r²SCAN+rVV10 predicts that CsAgPSe3 [P21/c] has a cesium phonon band centre of 53 cm⁻¹, a silver phonon band centre of 85 cm⁻¹, a phosphorus phonon band centre of 371 cm⁻¹ and a selenium phonon band centre of 133 cm⁻¹.

PBEsol gives Li2In2TeSe3 [C2] a lowest q = 0 optical phonon frequency ν_opt (minus sign if imaginary) of 51.66 cm⁻¹.

r²SCAN gives IrSi₄P₄ [P1] a λ_dip (reflectance) of 700 nm and a reflectance R(λ_dip) of 21 %.

r²SCAN+SOC predicts that FeSi4P4 [P1] (remark: The undoped crystal's own electrons and holes change the coefficient by 10 μV/K or more up to 10¹⁸ per cm³ at 900 K, and the second set's often at heavier doping and lower temperature too. Those values hang on the gap, and on giving electrons and holes the same relaxation time. r2SCAN usually makes a gap too narrow. HSE06 gives these bands a gap of 1.76 eV) has a relaxation-time-normalized electrical conductivity of the undoped crystal along its most conductive axis at 600 K of 0.00012 ×10¹⁸ per Ω m s, a relaxation-time-normalized electrical conductivity of the undoped crystal along its most conductive axis at 900 K of 0.013 ×10¹⁸ per Ω m s, an undoped σ/τ along the second-best conducting axis at 600 K of 5.5e-05 ×10¹⁸ per Ω m s, an undoped σ/τ along the second-best conducting axis at 900 K of 0.0069 ×10¹⁸ per Ω m s, an undoped electrical conductivity over relaxation time along the third principal axis at 600 K of 3.2e-05 ×10¹⁸ per Ω m s and an undoped electrical conductivity over relaxation time along the third principal axis at 900 K of 0.0043 ×10¹⁸ per Ω m s.